r²SCAN+rVV10 predicts that a tetragonal YSi2(001)/rhombohedral MoS2(0001) junction has a shortest distance across of 2.88 Å and an interface dipole of -0.13 eV.

r²SCAN+rVV10 gives a Hf5Te4(110)/LiNbO2(0001) junction a shortest distance across of 2.77 Å and an interface dipole of 1.99 eV.

r²SCAN+rVV10 predicts that P4/mmm FePt(001) on F-43m CdS(100) has a shortest distance across of 2.31 Å and an interface dipole of -1.67 eV.

r²SCAN+rVV10 predicts that a cubic C(111)/SmSI(0001) junction has a shortest distance across of 2.67 Å.

r²SCAN+rVV10 predicts that Ccce AuSn4(010) on Pa-3 RuTe2(100) has a shortest distance across of 2.67 Å and an interface dipole of -0.512 eV.

r²SCAN+rVV10 predicts that a LaBi(100)/ScN(100) junction has a shortest distance across of 2.80 Å and an interface dipole of 0.35 eV.

r²SCAN+rVV10 gives a CoSi2(111)/rhombohedral MoS2(0001) junction a shortest distance across of 2.29 Å and an interface dipole of 0.166 eV.

r²SCAN+rVV10 gives a CoAl(110)/NaInSe2(01-12) junction, fit 3 a shortest distance across of 2.28 Å and an interface dipole of 0.262 eV.

r²SCAN+rVV10 gives an AuSn(10-11)/SiC2N4(100) junction a shortest distance across of 2.10 Å.

r²SCAN+rVV10 gives P-3m1 CaMg2Bi2(0001) on Fd-3m ZnAl2O4(100) a shortest distance across of 1.88 Å and an interface dipole of -1.17 eV.

r²SCAN+rVV10 predicts that a TaRu(101)/AlN(11-20) junction has a shortest distance across of 2.01 Å and an interface dipole of 0.658 eV.

r²SCAN+rVV10 predicts that a PtSe2(0001)/LaBO3(100) junction has a shortest distance across of 2.75 Å and an interface dipole of 0.113 eV.

r²SCAN+rVV10 predicts that Pm-3m TbZn(110) on P21/c La2SiO5(100) has a shortest distance across of 2.29 Å.

r²SCAN+rVV10 predicts that Pa-3 RuS2(100) on P-43m Cu3NbSe4(100) has a shortest distance across of 2.28 Å.

r²SCAN+rVV10 gives an IrO2(100)/RbLaSe2(10-14) junction a shortest distance across of 2.16 Å and an interface dipole of 2.51 eV.

r²SCAN+rVV10 gives a CoGa3(100)/MgTe2O5(110) junction a shortest distance across of 1.88 Å and an interface dipole of -0.31 eV.

r²SCAN+rVV10 gives P-62m TaN(10-10) on P-3m1 Ba5Nb4O15(0001) a shortest distance across of 1.98 Å.

r²SCAN+rVV10 gives Fm-3m Cu(111) on R-3m MgB9N(0001) a shortest distance across of 2.09 Å and an interface dipole of 0.30 eV.

r²SCAN+rVV10 gives a Ta(110)/Ba2ZnN2(001) junction, fit 3 a shortest distance across of 1.96 Å and an interface dipole of 3.78 eV.

r²SCAN+rVV10 gives a SiC(110) (F-43m)/cubic C(110) junction a shortest distance across of 1.56 Å.

r²SCAN+rVV10 predicts that a MoP(0001)/ScAl3N4(010) [wurtzite (11-20)] junction has a shortest distance across of 1.98 Å and an interface dipole of 0.962 eV.

r²SCAN+rVV10 gives a RuO2(100)/TiO2(100) (P4_2/mnm) junction, fit 3 a shortest distance across of 1.98 Å and an interface dipole of -0.657 eV.

r²SCAN+rVV10 predicts that an Ir(100)/AlNbO4(20-1) junction has a shortest distance across of 2.07 Å and an interface dipole of 0.997 eV.

r²SCAN+rVV10 gives a Zr3AlN(001)/RbLuO2(0001) junction a shortest distance across of 3.54 Å and an interface dipole of 2.16 eV.